1. V4CP2 (space group P-62m), neutral V vacancy, site 6k at 0.21 0.76 0.5, V-rich: DFT-r2SCAN formation energy before geometry optimization 2.63 eV
2. ScNi5 (space group P6/mmm, #191), point defect V_Sc⁰, Sc-rich conditions: DFT-r2SCAN formation energy before geometry optimization 4.89 eV, change in net magnetic moment 2 Bohr magnetons
3. CoTi4S8 (space group C2/m, #12), point defect V_Co⁰, Co-rich conditions: DFT-r2SCAN formation energy before geometry optimization 0.79 eV, change in net magnetic moment -1.2 Bohr magnetons
4. AgBSe2 (space group I-42d, #122), point defect V_Ag⁰, Ag-rich conditions: DFT-r2SCAN formation energy before geometry optimization 0.57 eV
5. fibrous red P (space group P-1), neutral P vacancy, site 2i at 0.04 0.95 0.42, P-rich: r²SCAN+rVV10 formation energy before geometry optimization 2.79 eV, change in net magnetic moment 1 Bohr magnetons
6. α-ZrSi (space group Pnma), neutral Si vacancy, Si-rich: DFT-r2SCAN formation energy before geometry optimization 3.01 eV
7. Ruddlesden-Popper Ba2SnO4 (space group I4/mmm), neutral Sn vacancy, Sn-rich: DFT-r2SCAN formation energy before geometry optimization 12.09 eV
8. hexagonal tungsten silicide (space group P6222, #180), point defect V_W⁰, W-rich conditions: DFT-r2SCAN formation energy before geometry optimization 2.53 eV, change in net magnetic moment 0.0 Bohr magnetons
9. AgCd2GaTe4 (space group I-42m, #121), point defect V_Ga⁰, Ga-rich conditions: r²SCAN+rVV10 formation energy before geometry optimization 3.55 eV
10. CaPdSn (space group Pnma), neutral Sn vacancy, Sn-rich: DFT-r2SCAN formation energy before geometry optimization 2.41 eV, change in net magnetic moment 0.0 Bohr magnetons
11. TaW7 (space group R-3m, #166), point defect V_W⁰, Wyckoff site 18h, x = 0.17, y = 0.83, z = 0.46, tungsten-rich growth: DFT-r2SCAN formation energy before geometry optimization 4.28 eV, change in net magnetic moment 0.0 Bohr magnetons
12. Cu2SnTe3 (space group Imm2, #44), point defect V_Cu⁰, Cu-rich conditions: r²SCAN+rVV10 formation energy before geometry optimization 0.30 eV, change in net magnetic moment 0.0 Bohr magnetons
13. tetragonal chalcocite (dicopper sulfide), point defect V_Cu⁰, Cu-rich conditions: DFT-r2SCAN formation energy before geometry optimization 0.32 eV
14. La3Mn4Sn4 (space group Immm), neutral Mn vacancy, Mn-rich: DFT-r2SCAN formation energy before geometry optimization 0.53 eV, change in net magnetic moment 3.6 Bohr magnetons
15. AgMg2InS4 (space group I-42m, #121), point defect V_Mg⁰, Mg-rich conditions: DFT-r2SCAN formation energy before geometry optimization 6.08 eV, change in net magnetic moment 2 Bohr magnetons
16. Ca2MgPd2 (space group Immm), neutral Pd vacancy, Pd-rich: DFT-r2SCAN formation energy before geometry optimization 2.00 eV, change in net magnetic moment 0.0 Bohr magnetons
17. SrPd2P2 (space group I4/mmm, #139), point defect V_P⁰, P-rich conditions: DFT-r2SCAN formation energy before geometry optimization 2.28 eV, change in net magnetic moment 0.0 Bohr magnetons
18. Li2CdPb (space group Fm-3m, #225), point defect V_Li⁰, Li-rich conditions: DFT-r2SCAN formation energy before geometry optimization 1.07 eV
19. CaHfS3 (space group Pnma), neutral S vacancy, site 8d at 0.19 0.56 0.68, S-rich: DFT-r2SCAN formation energy before geometry optimization 4.86 eV, change in net magnetic moment 0.0 Bohr magnetons
20. Zr2S (space group Pnnm, #58), point defect V_S⁰, 4g (0.18, 0.85, 0), sulfur-rich growth: DFT-r2SCAN formation energy before geometry optimization 4.93 eV, change in net magnetic moment 0.0 Bohr magnetons
21. Co2VGa (space group Fm-3m, #225), point defect Vac_V⁰, V-rich conditions: DFT-r2SCAN (remark: ends as Co on V's site beside a vacancy of Co) formation energy before geometry optimization 3.42 eV, change in net magnetic moment 1 Bohr magnetons